First-principles data

Zn2SiO4-III [Pnma], +1.5% shear strain between [001] and [010] / r2SCAN / energy relative to the unstrained structure 0.369 meV per atom / shearing stress (τ) 0.637 GPa
C$_{11}$H$_{24}$BrNO$_{2}$ [P$\bar{1}$] / r2SCAN+rVV10 / elastic constant C$_{45}$ 1.3 GPa / elastic constant C$_{46}$ -1.5 GPa / elastic constant C$_{56}$ 0.3 GPa
HgAsP [R3m] / r2SCAN+rVV10 / calculated band-gap energy 0.56 eV
F7 K3 Zn2 [I4/mmm], at T = 300 K / r2SCAN / a-axis lattice thermal conductivity 2.4 W/(m·K) / b-axis lattice thermal conductivity 2.4 W/(m·K) / κ$_{L}$ along c 1.4 W/(m·K)